DFT results

Formula  Space group  Functional  Result
Hf3TaN  Pm-3m  MACE-MPA-0 (machine-learned potential)  unit cell volume (Z = 1) 86.98 Å³
CsLaMgSe3  #63  r²SCAN+rVV10  conventional cell volume 806.2 Å³; number of atoms in the cell 24